First-principles data

compound; symmetry; case; theory; remark; result
phenakite-type LiGaSiO4; -; -; r2SCAN; -; bulk modulus 98 GPa
Mg4TeS2Se; Pmm2; -; LAK; -; energy of formation -1.41 eV/atom
NaPdPS4; I4/mcm; -; r²SCAN + SOC; The undoped crystal's own electrons and holes change the coefficient by 10 μV/K or more up to 10¹⁸ per cm³ at 900 K, and the second set's often at heavier doping and lower temperature too. Those values hang on the gap, and on giving electrons and holes the same relaxation time. r2SCAN usually makes a gap too narrow. HSE06 gives these bands a gap of 2.25 eV; undoped conductivity over relaxation time (900 K) 0.0027 ×10¹⁸ per Ω m s
η-UO3; -; at T = 600 K; r2SCAN; -; "lattice thermal conductivity 2.1 W/(m K); isotopically pure lattice thermal conductivity 2.1 W/(m K); lattice thermal conductivity in 100 nm grains 1.9 W/(m K); lattice thermal diffusivity 0.73 mm²/s; isochoric heat capacity 2.87 MJ/(m³ K); heat capacity weighted anharmonic linewidth percent of frequency 5.2"